Simulation summary

CeIr₃Si₂ (space group P6/mmm, No. 191) by r²SCAN -> net magnetic moment 0.00 μB per atom
Si₈C₇Ge (space group Pmm2, No. 25) by OFR2 -> density of states within about 0.4 eV of the Fermi level 0.067 states/eV per atom
Ca₃Pt₄Al₄ (space group I-43m, No. 217) by r²SCAN -> absorption of a small sphere in water (400 to 700 nm) 26 μm²/μm³, absorption of a small sphere in water (700 to 1350 nm) 5.6 μm²/μm³
Cd₂SnSiAs₄ (space group I-4, No. 82), oxygen substitutional on arsenic, growth conditions giving the lowest defect formation energy by r2SCAN+rVV10 with HSE06 band edges (remark: further charges may be stable) -> formation energy with Fermi level at valence band top (charge +1) 1.99 eV, formation energy with Fermi level at valence band top (charge 0) 2.55 eV, formation energy with Fermi level at valence band top (charge -1) 2.91 eV, formation energy with Fermi level at valence band top (charge -2) 4.66 eV